[DFT-PBEsol] hexagonal VB2: absolute entropy at 298.15 K = 30.63 J/(mol K); vs measured: standard entropy 7.2 cal/(mol K) (298 K)
[PBEsol+DMFT at 600 K with a fixed double counting] Ni4Sb [I4/m], double counting: fixed, kelvin: 600: proportion of states on the magnetic ions at the poorer edge of the DMFT band gap, defined as 0 if the gap is absent or set by a broad band = 0.0 %, electronic heat capacity coefficient by DMFT = 14.5 mJ/(mol K²)
[DFT-PBEsol] B2 ScCd [Pm-3m]: average linear CTE at 300 K = 12.49 ppm/K, Gruneisen gamma at 300 K = 1.481, constant-pressure heat capacity (Cp) at 300 K = 50.20 J/(mol K), absolute entropy at 298.15 K = 80.56 J/(mol K)
[PET-OMAD-S (machine-learned potential)] LiAlTe2 [I-42d]: average linear CTE at 300 K = 12.94 ppm/K, Gruneisen gamma at 300 K = 0.874, constant-pressure heat capacity (Cp) at 300 K = 91.80 J/(mol K), absolute entropy at 298.15 K = 142.80 J/(mol K)
[DFT-PBEsol] BeZn3Te4 [P-43m]: average linear CTE at 300 K = 8.149 ppm/K, Gruneisen gamma at 300 K = 0.884, constant-pressure heat capacity (Cp) at 300 K = 187.52 J/(mol K), absolute entropy at 298.15 K = 298.00 J/(mol K)
[DFT-PBEsol] Ta3HfC4 [P4/mmm]: wavenumber of the lowest-lying optical phonon at the Brillouin zone centre (negative if imaginary) = 114.3 1/cm, average linear CTE at 300 K = 5.330 ppm/K, linear thermal expansivity normal to the c-axis at 300 K = 5.823 ppm/K, linear thermal expansion coefficient parallel to the c axis at 300 K = 4.346 ppm/K, Gruneisen gamma at 300 K = 1.874, constant-pressure heat capacity (Cp) at 300 K = 150.16 J/(mol K)
[self-consistent phonons (a learned potential corrected by PBEsol, on DFT's structure as the potential relaxed it when warm)] AgGe2SbTe4 [R3m], temperature: 300: SCPH phonon free energy at 300 K using a machine-learned potential corrected to PBEsol = -69.1 meV atom⁻¹, vibrational entropy at 300 K (SCPH, PBEsol-corrected ML potential) = 380.8 J/(mol K), T_min for dynamical stability (SCPH, PBEsol-corrected MLIP) = 0.0 K
[DFT-PBEsol] HfOS [P213]: wavenumber of the lowest-lying optical phonon at the Brillouin zone centre (negative if imaginary) = 104.9 1/cm, average linear CTE at 300 K = 5.058 ppm/K, Gruneisen gamma at 300 K = 1.018, constant-pressure heat capacity (Cp) at 300 K = 62.16 J/(mol K), absolute entropy at 298.15 K = 69.36 J/(mol K)
[r²SCAN, harmonic] YCd2In [P4/mmm]: r2SCAN ratio of the top to the bottom of the first phonon gap (1 if gapless) = 1.19, phonon zero-point energy computed with the r2SCAN functional = 17.9 meV atom⁻¹, DFT (r2SCAN) vibrational entropy at T = 298 K = 185.2 J/(mol K)
[DFT-PBEsol] ZrTaC2 [P4/mmm]: wavenumber of the lowest-lying optical phonon at the Brillouin zone centre (negative if imaginary) = 196.0 1/cm, average linear CTE at 300 K = 5.612 ppm/K, linear thermal expansivity normal to the c-axis at 300 K = 5.794 ppm/K, linear thermal expansion coefficient parallel to the c axis at 300 K = 5.249 ppm/K, Gruneisen gamma at 300 K = 1.845, constant-pressure heat capacity (Cp) at 300 K = 75.32 J/(mol K)
[DFT-PBEsol] chalcopyrite CdSiAs2: wavenumber of the lowest-lying optical phonon at the Brillouin zone centre (negative if imaginary) = 44.70 1/cm, average linear CTE at 300 K = 4.730 ppm/K, Gruneisen gamma at 300 K = 0.598, constant-pressure heat capacity (Cp) at 300 K = 91.28 J/(mol K), absolute entropy at 298.15 K = 135.68 J/(mol K); vs measured: standard entropy 150.8 J/(mol K)
[PBEsol, quasi-harmonic to first order, at constant pressure] SrAlSiN3 [P21]: isobaric heat capacity Cp at 300 K (PBEsol) = 100.8 J/(mol K)